Computed values

crystal	space group	case	functional	strain normal to the (001) plane [%]
cadmium zinc selenide Cd₄ZnSe₅	I4̄, No. 82	-2.4% isotropic strain within the (001) plane	HSE06	3.169